DFT (r2SCAN) gives BiY2Rb2O6 (C2/m) an energy above the hull (EAH) of 97 meV/atom, a cohesive energy (E_coh) of 5.08 eV/atom, a calculated density of 5.26 g cm⁻³ and a formation enthalpy with spin-orbit coupling of -2.394 eV/atom. DFT (r2SCAN) predicts that AmCs2F6 (P-3m1) has an energy above the hull (EAH) of 0.0 meV/atom, a cohesive energy (E_coh) of 4.37 eV/atom, a calculated density of 5.58 g cm⁻³ and a formation enthalpy with spin-orbit coupling of -3.428 eV/atom. r²SCAN+U gives CeNa2CsBr6 (R3) an energy above the hull (EAH) of 37 meV/atom and a calculated density of 3.68 g cm⁻³. DFT (r2SCAN) predicts that Np3HgK2O12 (C2/m) has an energy above the hull (EAH) of 58 meV/atom, a cohesive energy (E_coh) of 5.16 eV/atom, a calculated density of 6.12 g cm⁻³ and a formation enthalpy with spin-orbit coupling of -2.469 eV/atom. r²SCAN+U gives V2NaO4 (Pmmn) an energy above the hull (EAH) of 35 meV/atom and a calculated density of 3.76 g cm⁻³. r²SCAN+rVV10 predicts that C8H16Ba2O14 (P-1) has an energy above the hull (EAH) of 88 meV/atom, a cohesive energy (E_coh) of 4.76 eV/atom and a calculated density of 2.63 g cm⁻³. r²SCAN+rVV10 gives Cm6OsBr10 (P-1) an energy above the hull (EAH) of 10 meV/atom, a cohesive energy (E_coh) of 4.51 eV/atom, a calculated density of 7.37 g cm⁻³, a M_tot of 0.00 μB per formula unit and a formation enthalpy with spin-orbit coupling of -1.641 eV/atom. r²SCAN+U predicts that WCoSr2O6 (C2/m) has an energy above the hull (EAH) of 0.0 meV/atom and a calculated density of 6.83 g cm⁻³. DFT (r2SCAN) gives TiCaO3 (Imma) an energy above the hull (EAH) of 12 meV/atom, a cohesive energy (E_coh) of 6.49 eV/atom and a calculated density of 4.03 g cm⁻³. Experiment gives TiCaO3 (Pnma) a density of 4.1 g/cm³ (293 K). DFT (r2SCAN) gives SnPbAg2F8 (P2/m) an energy above the hull (EAH) of 42 meV/atom, a cohesive energy (E_coh) of 3.72 eV/atom, a calculated density of 6.29 g cm⁻³ and a formation enthalpy with spin-orbit coupling of -2.111 eV/atom. r²SCAN+U gives Cu3Fe4CmO12 (Im-3) an energy above the hull (EAH) of 30 meV/atom, a calculated density of 6.99 g cm⁻³, a M_tot of 0.00 μB per formula unit and a formation enthalpy with spin-orbit coupling of -1.534 eV/atom. r²SCAN+rVV10 predicts that C10H10Br4Cl2CuN2 (C2/c) has an energy above the hull (EAH) of 201 meV/atom, a cohesive energy (E_coh) of 4.41 eV/atom and a calculated density of 2.41 g cm⁻³.